1. TiV2N in P4/nmm: r2SCAN minimum V–N interatomic distance 1.97 Å, minimum Ti–N interatomic distance 2.06 Å, V–V nearest-neighbor distance 2.56 Å